First-principles data

Crystal	Symmetry	Theory	Result
Ba2Pt4CuSb3	P-4m2	r²SCAN	interband ε2 (3 eV) 8.6; interband ε2 (5 eV) 6.6
Ta2MoOs	Fm-3m	revTPSS	density of states within about 0.4 eV of the Fermi level 0.315 states/eV per atom